Within PET-MAD scaled to rev-vdW-DF2, in a cluster expansion on structures that the potential relaxed and DFT didn't, AgPtPd₂ (Cmmm, #65) (pair: Ag Pt) is found to have an order–disorder transition temperature from an MLIP-based cluster expansion scaled to DFT of 1130 K, a DFT-scaled temperature for complete loss of chemical long-range order from an MLIP cluster expansion (CE) of 1200 K, an antisite fraction at 1000 K (MLIP cluster expansion scaled to DFT) of 8.5 % and an E_ord (MLIP-CE, scaled to DFT) of 34 meV per atom.